Computed values

| compound | space group | system | method | remark | result |
|---|---|---|---|---|---|
| Al2CuY | R-3m, No. 166 | - | r2SCAN | - | mean Bader charge (Y) 1.50 e; mean Bader charge (Cu) -1.60 e; mean Bader charge (Al) 0.05 e |
| amorphous Si4O5N2 | - | electrons trapped by the film itself | HSE06 | this method failed its lab check in oxides; a learned potential made the glass; HSE06 spreads holes too much in silica | standard deviation over sites of the transition level above valence band (0/-1) 0.86 eV; standard deviation over sites of the transition level above valence band (-1/-2) 0.75 eV; standard deviation over sites of the transition level above valence band (0/-2) 0.62 eV |
| Al3Au4Cu | I4/mmm, No. 139 | - | r2SCAN | - | interband ε2 (3 eV) 9.0; interband ε2 (5 eV) 3.3 |
| Co2NaRbCl6 | C2/c, No. 15 | - | r2SCAN+U+rVV10 | - | formation energy -1.4 eV per atom |
| AlZnPS | R3m, No. 160 | - | r2SCAN | - | quadrupole coupling size (Al) 6.05 MHz; highest NQR line (Al) 1.82 MHz; field gradient Vzz (P) 0.58 ×10²¹ V/m²; field gradient's asymmetry (P) 0.00; field gradient Vzz (S) 0.45 ×10²¹ V/m²; field gradient's asymmetry (S) 0.00 |
| V5B6 | Cmmm | - | r2SCAN | - | electron phonon coupling lambda 0.24; three lowest branches share of lambda 14 %; superconducting temperature 0.00 K; superconducting temperature anisotropic 0.00 K; Sommerfeld coefficient with phonon enhancement 11 mJ/(K² mol of formula units); states of both spins at Fermi level 0.34 per eV per atom |
| NbMo3CN3 | P3m1 | +2.4% biaxial strain in the (0001) plane | SevenNet-0 (machine-learned potential) | - | volume 11 Å³ per atom |
| Zn5Cd3S5Se3 | P3m1, No. 156 | - | PET-OMat-S+D3(BJ) (machine-learned potential) | - | elastic constant C44 19.38 GPa; Poisson's ratio (Hill average) 0.336; longitudinal speed of sound in a polycrystal 4.409 km/s; transverse speed of sound in a polycrystal 2.190 km/s; elastic Debye temperature 258.2 K |
| TiP2Se6 | R3 | - | r2SCAN+rVV10 | - | shear modulus 13.7 GPa; Young's modulus 33.4 GPa; Poisson ratio 0.22; density 4.19 g/cm³; hydrostatic bulk modulus 17.3 GPa; universal anisotropy index 2.2 |
| Sn8IrCoRu2Ca4 | Cm, No. 8 | - | r2SCAN | - | formation energy -0.5 eV per atom |
| PdAu6 | P4/mmm, No. 123 | - | LDA | - | volume 18 Å³ per atom |
| Th3Cr2N6 | I4/mmm, No. 139 | - | r2SCAN+DMFT at 600 K | - | magnetic ions' share of the states at the poorer edge of the gap by DMFT, taken as 0 if there is no gap or a wide band sets it 0.00 % |
| LaPdSn2 | Cmcm | (010) surface, ending in Sn over La | r2SCAN | - | outer atoms move out from slab middle (Sn) -0.03 Å |
| V2CoK2O7 | P-42_1m, No. 113 | - | r2SCAN+U | - | field gradient Vzz (K) -1.12 ×10²¹ V/m²; field gradient's asymmetry (K) 0.32; quadrupole coupling size (K) 1.63 MHz; highest NQR line (K) 0.829 MHz; field gradient Vzz (Co) 5.47 ×10²¹ V/m²; field gradient's asymmetry (Co) 0.00 |
| AlNi9Ti2 | P4/mmm, No. 123 | - | r2SCAN | - | electrons per atom (filled shells, Ti 3d) 3.0; band centre from the Fermi level (filled shells, Ti 3d) -2.76 eV; electrons per atom (filled shells, Ni 3d) 8.9; band centre from the Fermi level (filled shells, Ni 3d) -2.06 eV; electrons per atom (filled shells, Al 3p) 2.5; band centre from the Fermi level (filled shells, Al 3p) -4.30 eV |
| ericlaxmanite (Cu4O9As2) | - | - | r2SCAN | - | electron density of states mass 4.9 m_e; effective density of conduction states at 300 K 2.8e+20 per cm³; distance to the next conduction band of its spin 0.04 eV; hole mass 15 m_e; hole density of states mass 13 m_e; effective density of valence states at 300 K 1.2e+21 per cm³ |
| Ti2As | Pnma, No. 62 | using the Ti2P cell parameters | MS0 | - | density of states within about 0.4 eV of the Fermi level 0.692 states/eV per atom |
| ScBi2LaO6 | P-1, No. 2 | - | r2SCAN+rVV10 | - | density 7.37 g/cm³; energy above competing phases 27 meV/atom; cohesive energy 5.66 eV/atom |
| Li2FeVP4O14 | P1, No. 1 | - | r2SCAN+U | - | volume 12 Å³ per atom |
| erbium phosphide (ErP) | Fm-3m, No. 225 | - | r2SCAN | - | states at the Fermi level 0.079 per eV per atom |
| Nb10Ga6C | P-31m | - | r2SCAN | - | elastic constant (C11) 337 GPa; elastic constant (C12) 123 GPa; elastic constant (C13) 106 GPa; elastic constant (C33) 292 GPa; elastic constant (C44) 105 GPa; elastic constant (C15) 19.4 GPa |
| In3La2Ge3 | Pmmm, No. 47 | - | r2SCAN | - | elastic constant (C44) 35.0 GPa; elastic constant (C55) 30.7 GPa; elastic constant (C66) 36.2 GPa |
| La2HfO5 | Pnma | at 300 K | r2SCAN | - | lattice thermal conductivity within one 100 nm grain (a) 2.3 W/(m K); lattice thermal conductivity within one 100 nm grain (b) 5.5 W/(m K); lattice thermal conductivity within one 100 nm grain (c) 1.9 W/(m K) |
| AlAsF6 | R-3 | - | the RPA on formation and cohesion (on r2SCAN's orbitals) | - | formation energy by the RPA -2.81 eV per atom; cohesive energy by the RPA 4.11 eV per atom |